formula & symmetry & system & method & result & measured \\
\hline
LuAg$_2$ & I4/mmm & - & DFT (r2SCAN) & lowest optical phonon at the zone centre (negative if imaginary) 114.0 cm⁻¹; resistivity from phonons at 300 K (in the basal plane) 7.671 μΩ cm; resistivity from phonons at 300 K (along c) 7.544 μΩ cm; electron-phonon coupling constant λ 0.155; electrons' mean free path at 300 K 22.94 nm & - \\
wurtzite CdS & - & -1% uniaxial strain along [0001] & DFT (r2SCAN) & lowest optical phonon at the zone centre (negative if imaginary) 42.05 cm⁻¹; mean lattice thermal conductivity at 300 K 14.47 W/(m K); lattice thermal conductivity across the c axis at 300 K 14.41 W/(m K); lattice thermal conductivity along the c axis at 300 K 14.61 W/(m K); mean lattice thermal conductivity at 300 K with a single isotope of each element 15.23 W/(m K) & unstrained CdS (P63mc): thermal conductivity = 0.16 W/(cm K), or 16 W/(m K) (283 K); unstrained CdS (greenockite, P63mc): thermal conductivity = 14 W/(m K) (in the basal plane); unstrained CdS (wurtzite, P63mc): thermal conductivity = 0.2 W/(cm K) (along c) \\